{"compound": "Rb2LiFeH6", "space_group": "P-3m1", "method": "DFT (r2SCAN)", "cell volume V [Å³]": 143.2, "number of atoms in the cell": 10}